Calculated properties

r²SCAN run on Ca3Sc2Ge3O12 garnet finished: cell volume (160 atoms) = 1958 Å³, volume per atom = 12.24 Å³
LDA+U run on infinite-layer LaNiO2 (remark: doubtful) finished: cell volume (4 atoms) = 50.39 Å³